* TiNb6Au (Amm2, No. 38): r²SCAN cell volume (16 atoms) 283.0 Å³
* BaMgCu (P4/nmm, No. 129): HSE06 cell volume (6 atoms) 188.7 Å³
* Pb3Sn3S2Se4 (P-3m1, No. 164): PET-OMAD-S (machine-learned potential) cell volume 317.3 Å³, number of atoms in the cell 12
* NbSn (Cmcm, No. 63): PET-OMat-S (machine-learned potential) cell volume (24 atoms) 504.0 Å³
* ordered ZnAl1.5Ga0.5Se4 (R-3m, No. 166): MACE-MPA-0+D3(BJ) (machine-learned potential) cell volume (hexagonal axes, 42 atoms) 883.3 Å³
* Cu3Sn (P63/mmc): PBE cell volume (8 atoms) 117.2 Å³
* TiNbCN (Pmma, No. 51): OFR2 cell volume 82.75 Å³, number of formula units Z 2
* PbS2 (I4/mcm, No. 140): SCAN+rVV10 cell volume (Z = 4) 280.6 Å³
* Ba2H2AtCl (P4mm, No. 99): PET-MAD-S 1.6 (machine-learned potential) cell volume 172.5 Å³, number of formula units Z 1, volume per atom 28.75 Å³
* Sn7S2Se2Te3 (C2/m, No. 12): MS-B86bl cell volume (Z = 2) 801.4 Å³
* W4Si3 (P4/nmm, No. 129): r²SCAN cell volume 400.4 Å³, number of formula units Z 4
* ordered Ge0.25Sn0.75S1.75Se0.25 (R3m, No. 160): r²SCAN cell volume (hexagonal axes) 834.1 Å³, number of atoms in the cell 36, volume per atom 23.17 Å³
* Cs2GeTe4 (Pnma): r²SCAN+rVV10 cell volume 1113 Å³, number of atoms in the cell 28
* La2Cr2CSi2 (I4/mmm, No. 139): r²SCAN+rVV10 cell volume (Z = 2) 257.3 Å³
* Cu3PS4 (Pmn21, No. 31): PET-OMAD-S (machine-learned potential) cell volume 267.6 Å³, number of atoms in the cell 16
* orthorhombic PbO: r²SCAN+rVV10 cell volume (Z = 4) 153.8 Å³, volume per atom 19.22 Å³
* TlF (Cmcm, No. 63): r²SCAN+rVV10 cell volume (8 atoms) 173.2 Å³, volume per atom 21.65 Å³
* V2Co2SnSi (P-4m2, No. 115): PBE cell volume 88.56 Å³, number of formula units Z 1
* CaPdNiP2 (I-4m2): WC cell volume (10 atoms) 152.5 Å³
* KCuHg2Cl8 (P-1): r²SCAN+rVV10 cell volume 331.4 Å³, number of atoms in the cell 12
* FeInTeO6 (P-421m, No. 113): r²SCAN cell volume 208.1 Å³, number of atoms in the cell 18
* SrF2 (Pnnm, No. 58): PET-OMat-S (machine-learned potential) cell volume (6 atoms) 120.8 Å³, volume per atom 20.13 Å³
* ZrSiS4 (R-3m, No. 166): PET-OMat-S (machine-learned potential) cell volume (hexagonal axes, Z = 3) 325.8 Å³, volume per atom 18.10 Å³
* Mn2SiO4 (Pnma): SCAN cell volume 319.8 Å³, number of atoms in the cell 28
* LiGaS2 (P-3m1, No. 164): PBEsol cell volume 65.08 Å³, number of atoms in the cell 4, volume per atom 16.27 Å³
* GaAlPSb (Pmc21): WC cell volume 194.9 Å³, number of atoms in the cell 8
* BaBi2S6 (P-31m, No. 162): r²SCAN cell volume 271.6 Å³, number of atoms in the cell 9
* Ta5NbC3Se6 (Cm): r²SCAN+D3(BJ)-ATM cell volume 525.7 Å³, number of formula units Z 2
* ordered CuIn0.5Al0.5O2 (P-3m1, No. 164): PBEsol cell volume 94.10 Å³, number of atoms in the cell 8
* A-type Y2O3 (P-3m1, No. 164): HSE06 cell volume (5 atoms) 67.17 Å³
* ordered SrIr2Sn0.5Ge1.5 (P-4m2, No. 115): r²SCAN cell volume (10 atoms) 195.5 Å³
* ordered Cd0.2Hg0.4Zn0.4Te (Cm, No. 8): Stillinger-Weber (force field) cell volume 630.1 Å³, number of atoms in the cell 20